| Crystal | Symmetry | Theory | Unit cell volume (Z = 2) [Å³] |
|---|---|---|---|
| NbRuO4 | Cmmm | HSE06 hybrid DFT | 132.5 |